Calculated properties

According to r2SCAN+rVV10, orthorhombic Cs2Ni2PtSe4 [Fmmm] has an electron occupation of the 5p subshell per cesium atom of 6.0, a centroid of the occupied Cs 5p PDOS (E_VBM = 0) of -8.99 eV, an electron occupation of the 3d subshell per nickel atom of 8.8, a centroid of the occupied Ni 3d PDOS (E_VBM = 0) of -1.30 eV, an electron occupation of the 5d subshell per platinum atom of 8.8 and a centroid of the occupied Pt 5d PDOS (E_VBM = 0) of -2.77 eV.
At the r2SCAN level, Mg2Pd4AuSb [R-3m] shows an ε_1 at 633 nm of -4.7 and an Im(ε) at 633 nm of 9.2.